DFT results

Compound  Space group  Theory  Total spin moment [μB/formula unit]
Li8MgGe  P4/n  PBE  0.00